a-ZnO–Ga$_{2}$O$_{3}$–In$_{2}$O$_{3}$–SnO$_{2}$ (51 mol% ZnO, 20.3 mol% Ga$_{2}$O$_{3}$, 10.5 mol% In$_{2}$O$_{3}$, 18.3 mol% SnO$_{2}$) | r2SCAN+rVV10 (remark: a learned potential made the glass) | ρ: 6.015 g/cm³ | E: 111.462 GPa | ⟨CN_cation⟩: 4.895 | mean nearest-neighbour bond distance: 2.011 Å | E$_{form}$: -1.777 eV atom⁻¹
MoNi2Si2 [R-3m] | r2SCAN meta-GGA | mass density: 7.30 g/cm³ | energy relative to competing phases: 252 meV/atom | cohesive energy: 5.11 eV atom⁻¹ | total density of states (TDOS) at E$_{F}$: 0.38 per eV per atom
amorphous Fe86B14 | r2SCAN meta-GGA (remark: a learned potential made the glass) | ρ: 7.448 g/cm³ | average coordination number Z: 12.385 | mean nearest-neighbour bond distance: 2.507 Å | E$_{form}$: 0.069 eV atom⁻¹
orthorhombic CaNb$_{2}$O$_{4}$ [Pbcm, orthorhombic] | r2SCAN+rVV10 | mass density: 5.52 g/cm³ | energy relative to competing phases: 17 meV/atom | cohesive energy: 6.84 eV atom⁻¹
orthorhombic Co$_{2}$OsGe$_{4}$Te$_{2}$ [Pbca, orthorhombic] | r2SCAN meta-GGA | mass density: 8.59 g/cm³ | cohesive energy: 4.22 eV atom⁻¹
monoclinic CoNi$_{2}$Ag$_{3}$In$_{6}$ [Pm, monoclinic] | DFT (PBEsol) | mass density: 9.304 g/cm³ | mean nearest-neighbor separation: 2.673 Å | lattice constant a: 7.060 Å | lattice parameter b: 2.931 Å | unit cell dimension c: 10.80 Å | β angle of the conventional unit cell: 108.3 °
monoclinic HfZrIr$_{2}$ [Pm, monoclinic], spin polarization neglected | r2SCAN meta-GGA | mass density: 15.19 g/cm³ | cohesive energy: 7.55 eV atom⁻¹ | total density of states (TDOS) at E$_{F}$: 0.472 per eV per atom
trigonal TiV$_{2}$C$_{3}$ [P$\bar{3}$m1, trigonal] | DFT (PBEsol) | mass density: 5.66 g/cm³ | energy relative to competing phases: 38 meV/atom | total density of states (TDOS) at E$_{F}$: 0.44 per eV per atom
W$_{61}$Co$_{39}$ metallic glass | r2SCAN meta-GGA (remark: a learned potential made the glass) | ρ: 16.010 g/cm³ | average coordination number Z: 12.633 | mean nearest-neighbour bond distance: 2.725 Å | E$_{form}$: 0.323 eV atom⁻¹
a-Te$_{59}$As$_{41}$ | r2SCAN+rVV10 (remark: a learned potential made the glass) | ρ: 5.38 g/cm³
amorphous Ge42Se30S28 | r2SCAN+rVV10 (remark: a learned potential made the glass) | ρ: 3.944 g/cm³ | E: 25.822 GPa | average coordination number Z: 2.813 | mean nearest-neighbour bond distance: 2.356 Å | E$_{form}$: -0.200 eV atom⁻¹
rhombohedral ScIn$_{3}$C$_{2}$S$_{2}$ [R$\bar{3}$m, rhombohedral] | r2SCAN meta-GGA | mass density: 6.006 g/cm³ | mean nearest-neighbor separation: 2.464 Å | lattice constant a: 7.087 Å | unit cell dimension c: 18.21 Å | average distance between Sc and its 6 nearest neighbours: 2.562 Å | average distance between In and its 6 nearest neighbours: 2.559 Å
tetragonal Hf$_{3}$W$_{2}$Tc$_{4}$Zn [P4mm, tetragonal] | r2SCAN meta-GGA | mass density: 13.79 g/cm³ | energy relative to competing phases: 55 meV/atom | cohesive energy: 6.48 eV atom⁻¹ | total density of states (TDOS) at E$_{F}$: 0.26 per eV per atom
orthorhombic Al$_{2}$VTe$_{4}$ [Cmmm, orthorhombic] | r2SCAN+rVV10 | mass density: 5.09 g/cm³ | energy relative to competing phases: 48 meV/atom | cohesive energy: 3.71 eV atom⁻¹
amorphous Hf82La12Y6 oxide | r2SCAN+rVV10 (remark: a learned potential made the glass) | ρ: 8.863 g/cm³ | E: 132.798 GPa | ⟨CN_cation⟩: 6.598 | mean nearest-neighbour bond distance: 2.177 Å | E$_{form}$: -3.763 eV atom⁻¹
monoclinic Ho$_{5}$Re$_{2}$O$_{12}$ [C2/m, monoclinic] | r2SCAN meta-GGA | mass density: 9.44 g/cm³
cubic BNbO$_{4}$ [F$\bar{4}$3m, cubic] | HSE06 hybrid DFT | mass density: 2.571 g/cm³ | mean nearest-neighbor separation: 1.518 Å | lattice constant a: 7.567 Å | average nearest-neighbor distance at the 4-coordinate B site: 1.457 Å; vs lab value: BNbO4 (zircon type, I41/amd): density 5.27 g/cm³ (X-ray density)
tetragonal La$_{2}$Rh$_{4}$GeP$_{3}$ [P$\bar{4}$m2, tetragonal] | r2SCAN meta-GGA | mass density: 8.20 g/cm³
monoclinic TaVGe$_{2}$ [C2/m, monoclinic] | r2SCAN meta-GGA | mass density: 9.17 g/cm³ | energy relative to competing phases: 235 meV/atom | cohesive energy: 5.22 eV atom⁻¹ | total density of states (TDOS) at E$_{F}$: 0.40 per eV per atom
Ba2CrRuO6 [R-3m] | r2SCAN meta-GGA | mass density: 6.44 g/cm³ | energy relative to competing phases: 8 meV/atom | cohesive energy: 5.50 eV atom⁻¹
monoclinic Sm$_{2}$GaGe [P2$_{1}$/m, monoclinic] | r2SCAN meta-GGA | mass density: 7.47 g/cm³ | energy relative to competing phases: 3 meV/atom | total density of states (TDOS) at E$_{F}$: 0.48 per eV per atom
Nd2Mn3CuGe4 [P-4m2] | r2SCAN meta-GGA | mass density: 7.19 g/cm³ | energy relative to competing phases: 13 meV/atom | total density of states (TDOS) at E$_{F}$: 0.44 per eV per atom
CaHf2Sn4 [I4/mmm] | r2SCAN meta-GGA | mass density: 8.53 g/cm³ | energy relative to competing phases: 158 meV/atom | cohesive energy: 4.28 eV atom⁻¹ | total density of states (TDOS) at E$_{F}$: 0.51 per eV per atom
Fe4NiRh [P3m1] | r2SCAN meta-GGA | mass density: 8.67 g/cm³ | energy relative to competing phases: 51 meV/atom | cohesive energy: 4.89 eV atom⁻¹ | total density of states (TDOS) at E$_{F}$: 0.92 per eV per atom
orthorhombic Nd$_{2}$FeCo$_{17}$Si$_{8}$ [Fmmm, orthorhombic] | r2SCAN meta-GGA | mass density: 7.54 g/cm³ | energy relative to competing phases: 31 meV/atom | total density of states (TDOS) at E$_{F}$: 0.34 per eV per atom
a-In$_{2}$O$_{3}$–SnO$_{2}$–SiO$_{2}$ (51.5 mol% In$_{2}$O$_{3}$, 34.8 mol% SnO$_{2}$, 13.6 mol% SiO$_{2}$) | r2SCAN+rVV10 (remark: a learned potential made the glass) | ρ: 6.470 g/cm³ | E: 116.148 GPa | ⟨CN_cation⟩: 5.576 | mean nearest-neighbour bond distance: 2.106 Å | E$_{form}$: -1.897 eV atom⁻¹
tetragonal lead zirconate titanate 50/50 [P4mm, tetragonal] | r2SCAN meta-GGA | mass density: 7.82 g/cm³ | energy relative to competing phases: 21 meV/atom | cohesive energy: 5.93 eV atom⁻¹
orthorhombic NaNiSbO$_{4}$ [Imma, orthorhombic] | r2SCAN meta-GGA | mass density: 5.17 g/cm³ | energy relative to competing phases: 54 meV/atom | cohesive energy: 4.36 eV atom⁻¹
monoclinic Lu$_{2}$Cr$_{2}$C$_{3}$ [C2/m, monoclinic] | r2SCAN meta-GGA | mass density: 9.15 g/cm³
monoclinic Sc$_{8}$O$_{7}$ [P2/c, monoclinic] | r2SCAN meta-GGA | mass density: 4.42 g/cm³ | cohesive energy: 6.40 eV atom⁻¹ | total density of states (TDOS) at E$_{F}$: 0.473 per eV per atom
orthorhombic MoNi$_{3}$Ge$_{2}$Si$_{2}$ [Amm2, orthorhombic] | r2SCAN meta-GGA | mass density: 7.579 g/cm³ | mean nearest-neighbor separation: 2.368 Å | lattice constant a: 3.379 Å | lattice parameter b: 6.254 Å | unit cell dimension c: 9.819 Å | average nearest-neighbor distance at the 6-coordinate Mo site: 2.529 Å
monoclinic CsSc$_{2}$W$_{6}$Si$_{6}$N$_{18}$ [C2/m, monoclinic] | r2SCAN meta-GGA | mass density: 7.02 g/cm³ | cohesive energy: 6.31 eV atom⁻¹ | total density of states (TDOS) at E$_{F}$: 0.23 per eV per atom